Calculated properties

r²SCAN predicts that RhCu6Au2 (#191) has an energy above hull of 84 meV/atom, a cohesive energy of 3.91 eV/atom, a states at Fermi level of 0.39 per eV per atom, an unenhanced Sommerfeld coefficient of 8.37 mJ/(mol K²), a density of 12.23 g/cm³ and a formation energy with spin-orbit coupling of 0.037 eV/atom. PBEsol, harmonic predicts that AgSbSe (#31) has a ratio of the lowest phonon gap's upper edge to its lower (1 if there is no gap) by PBEsol of 1.06, a zero-point energy by PBEsol of 20.3 meV per atom and a vibrational entropy at 298 K by PBEsol of 136.2 J/(mol K). r²SCAN predicts that FeZnAl2 (#123) has an energy above hull of 72 meV/atom, a cohesive energy of 3.45 eV/atom, a states at Fermi level of 0.26 per eV per atom, an unenhanced Sommerfeld coefficient of 2.44 mJ/(mol K²) and a density of 5.51 g/cm³. r2SCAN, harmonic predicts that La3SnN2 (#59) has a ratio of the lowest phonon gap's upper edge to its lower (1 if there is no gap) by r2SCAN of 1.3, a zero-point energy by r2SCAN of 35.8 meV per atom and a vibrational entropy at 298 K by r2SCAN of 211.2 J/(mol K). PBEsol+DMFT predicts that Sc2Ru4BCSi2 (Amm2) has an electronic heat capacity coefficient γ of 8.03 mJ/(mol K²). r²SCAN gives TaMnGe (P-62m) an energy above hull of 0.0 meV/atom, a cohesive energy of 5.36 eV/atom, a states at Fermi level of 0.40 per eV per atom, an unenhanced Sommerfeld coefficient of 2.85 mJ/(mol K²), a density of 11.4 g/cm³ and a formation energy with spin-orbit coupling of -0.336 eV/atom. r²SCAN gives Rb2NaCdF6 (Fm-3m) an energy above hull of 2 meV/atom, a cohesive energy of 3.45 eV/atom, a states at Fermi level of 0.61 per eV per atom, an unenhanced Sommerfeld coefficient of 14.3 mJ/(mol K²) and a density of 4.24 g/cm³. r2SCAN+U gives Fe2F5·2H2O (#15) a vibrational entropy (50 K) of 18 J/(mol K), a vibrational entropy (100 K) of 68 J/(mol K), a vibrational entropy (200 K) of 168 J/(mol K), a vibrational entropy (298 K) of 248 J/(mol K), a vibrational entropy (600 K) of 421 J/(mol K) and a vibrational entropy (1000 K) of 560 J/(mol K).